Calculated properties

crystal; symmetry; method; result
Nb3TaAs2Sb2; Cm, no. 8; PBE; "volume of the unit cell 312.2 Å³; number of formula units Z 2"
In2Pt3Mg3Nd; Amm2, no. 38; r²SCAN; "unit cell volume 369.7 Å³; number of formula units Z 2"
ZnGeO2; Cmc21, no. 36; rev-vdW-DF2; "unit cell volume 190.5 Å³; number of formula units Z 4"
PuRb5O6; C2/m, no. 12; r²SCAN; "conventional cell volume 487.4 Å³; number of formula units Z 2"
Fe2P-type barium chloride; -; CHGNet 0.3.0 (machine-learned potential); "volume of the conventional unit cell 273.9 Å³; number of atoms in the cell 9"
Ge3Si4C7; R3m, no. 160; MACE-MPA-0 (machine-learned potential); cell volume V (hexagonal axes, 42 atoms) 475.8 Å³
barium lanthanum indate (BaLaInO4); P21, no. 4; r²SCAN; "cell volume V 230.0 Å³; number of formula units Z 2"
Ti3SrBa2O9; P-3m1, no. 164; rigid-ion Morse (force field); conventional cell volume (15 atoms) 188.7 Å³
Ta6N2H; P-31m, no. 162; r²SCAN; cell volume V (Z = 1) 119.4 Å³
manganese disulfide (MnS2); P21/m, no. 11; r2SCAN+rVV10; cell volume (6 atoms) 110.9 Å³
Ca26CrS27; I4/mmm; r²SCAN; "unit cell volume 2470 Å³; number of atoms in the cell 108"
Cr4KF13; I-4, no. 82; PBE+U; "cell volume 435.6 Å³; number of atoms in the cell 36"
NbSiC2; R3m, no. 160; r²SCAN; "volume of the unit cell (hexagonal axes) 147.5 Å³; number of atoms in the cell 12; volume per atom 12.29 Å³"
litharge (lead(II) oxide); -; LDA; "cell volume V 75.18 Å³; number of atoms in the cell 4"
ZnCuRhY3Mg3; P-62c, no. 190; PBEsol; "unit cell volume 374.1 Å³; number of formula units Z 2"
CoFe2Ge; F-43m, no. 216; PBEsol; "conventional cell volume 178.7 Å³; number of formula units Z 4"